Ni3Cr2B6 (Amm2) was studied in r2SCAN, where its elastic constant C44 equals 162 GPa, its elastic constant C55 equals 162 GPa and its elastic constant C66 equals 163 GPa.
Within r2SCAN+rVV10, La2AsSe (I41/amd) is found to have an elastic constant C11 of 182 GPa, an elastic constant C12 of 21.0 GPa, an elastic constant C13 of 21.4 GPa, an elastic constant C33 of 175 GPa, an elastic constant C44 of 27.0 GPa and an elastic constant C66 of 27.9 GPa.
La8PtAg2 (C2/m) was studied in r2SCAN, where its elastic constant C11 equals 58.7 GPa, its elastic constant C12 equals 27.5 GPa, its elastic constant C13 equals 30.1 GPa, its elastic constant C22 equals 55.8 GPa, its elastic constant C23 equals 34.5 GPa and its elastic constant C33 equals 55.0 GPa.
In2Li2GeS6 (Cc) was studied in r2SCAN, where its elastic constant C11 equals 58.4 GPa, its elastic constant C12 equals 21.5 GPa, its elastic constant C13 equals 16.4 GPa, its elastic constant C22 equals 42.2 GPa, its elastic constant C23 equals 14.7 GPa and its elastic constant C33 equals 63.5 GPa.
Na2IrO3 (C2/m) was studied in r2SCAN, where its elastic constant C46 equals 14.6 GPa.
Within r2SCAN, Zn2SnO4 (Cmmm) is found to have an elastic constant C44 of 79.1 GPa, an elastic constant C55 of 22.7 GPa and an elastic constant C66 of 53.1 GPa.
BaNa2Si4 (Ima2) was studied in r2SCAN, where its elastic constant C44 equals 19.1 GPa, its elastic constant C55 equals 15.5 GPa and its elastic constant C66 equals 20.7 GPa.
Within r2SCAN, arsenopyrite-type FeAsSe is found to have an elastic constant C44 of 107 GPa, an elastic constant C55 of 92.6 GPa, an elastic constant C66 of 119 GPa, an elastic constant C15 of 10.3 GPa, an elastic constant C25 of -13.2 GPa and an elastic constant C35 of -28.8 GPa.
Within r2SCAN, V6Si5 (Ibam) is found to have an elastic constant C11 of 343 GPa, an elastic constant C12 of 118 GPa, an elastic constant C13 of 78.5 GPa, an elastic constant C22 of 379 GPa, an elastic constant C23 of 64.1 GPa and an elastic constant C33 of 364 GPa.
Within r2SCAN+rVV10, CaICl (C2/m) is found to have an elastic constant C46 of -2.6 GPa.
SrIn2Ga (Amm2) was studied in r2SCAN (remark: elastically unstable), where its elastic constant C11 equals 73.1 GPa, its elastic constant C12 equals 37.6 GPa, its elastic constant C13 equals 10.7 GPa, its elastic constant C22 equals 58.8 GPa, its elastic constant C23 equals 33.7 GPa and its elastic constant C33 equals 71.6 GPa.
Within r2SCAN+rVV10, GaScBa2S5 (Cmc21) is found to have an elastic constant C11 of 107 GPa, an elastic constant C12 of 29.2 GPa, an elastic constant C13 of 35.1 GPa, an elastic constant C22 of 66.3 GPa, an elastic constant C23 of 39.6 GPa and an elastic constant C33 of 71.0 GPa.
PdCoGe2 (Pmc21) was studied in r2SCAN, where its elastic constant C11 equals 185 GPa, its elastic constant C12 equals 104 GPa, its elastic constant C13 equals 111 GPa, its elastic constant C22 equals 215 GPa, its elastic constant C23 equals 93.8 GPa and its elastic constant C33 equals 233 GPa.
Li2SnSe3 (Cc) was studied in r2SCAN+rVV10 and r2SCAN, where its elastic constant C44 equals 12.3 GPa, its elastic constant C55 equals 12.2 GPa, its elastic constant C66 equals 11.1 GPa, its elastic constant C15 equals -1.7 GPa, its elastic constant C25 equals -0.7 GPa and its elastic constant C35 equals -4.3 GPa.
Within r2SCAN, PtCoZr2 (Amm2) is found to have an elastic constant C44 of 22.3 GPa, an elastic constant C55 of 62.9 GPa and an elastic constant C66 of 78.7 GPa.
Within r2SCAN, Cu6OF11 (P1) is found to have an elastic constant C24 of -1.8 GPa, an elastic constant C25 of -8.0 GPa, an elastic constant C26 of -8.8 GPa, an elastic constant C34 of -0.5 GPa, an elastic constant C35 of -18.5 GPa and an elastic constant C36 of 3.1 GPa.
Within r2SCAN+U, double perovskite OsNiBa2O6 is found to have an elastic constant C11 of 206 GPa, an elastic constant C12 of 115 GPa and an elastic constant C44 of 87.2 GPa.
Within r2SCAN+rVV10, La4SiBiSe2 (P2/m) is found to have an elastic constant C46 of 19.9 GPa.
Within r2SCAN+rVV10, PdTe2 (C2/m) is found to have an elastic constant C11 of 119 GPa, an elastic constant C12 of 53.7 GPa, an elastic constant C13 of 56.1 GPa, an elastic constant C22 of 122 GPa, an elastic constant C23 of 57.0 GPa and an elastic constant C33 of 85.6 GPa.
Within r2SCAN+rVV10, Sr3Li4Sb4 (Immm) is found to have an elastic constant C11 of 84.9 GPa, an elastic constant C12 of 26.3 GPa, an elastic constant C13 of 13.0 GPa, an elastic constant C22 of 59.4 GPa, an elastic constant C23 of 14.0 GPa and an elastic constant C33 of 91.0 GPa.
Al4PdMn3 (Pmmm) was studied in r2SCAN, where its elastic constant C11 equals 125 GPa, its elastic constant C12 equals 84.9 GPa, its elastic constant C13 equals 88.2 GPa, its elastic constant C22 equals 205 GPa, its elastic constant C23 equals 43.6 GPa and its elastic constant C33 equals 219 GPa.
Within r2SCAN, Ga2Co2Ba (Fddd) is found to have an elastic constant C11 of 56.5 GPa, an elastic constant C12 of 35.8 GPa, an elastic constant C13 of 47.9 GPa, an elastic constant C22 of 106 GPa, an elastic constant C23 of 62.2 GPa and an elastic constant C33 of 100 GPa.
Within r2SCAN, AlRh3Fe2 (Cmmm) is found to have an elastic constant C11 of 349 GPa, an elastic constant C12 of 132 GPa, an elastic constant C13 of 158 GPa, an elastic constant C22 of 357 GPa, an elastic constant C23 of 153 GPa and an elastic constant C33 of 327 GPa.
Within r2SCAN, Zn2Mg2BaGe2 (R-3m) is found to have an elastic constant C11 of 84.3 GPa, an elastic constant C12 of 40.7 GPa, an elastic constant C13 of 23.6 GPa, an elastic constant C33 of 99.1 GPa, an elastic constant C44 of 36.7 GPa and an elastic constant C14 of 14.1 GPa.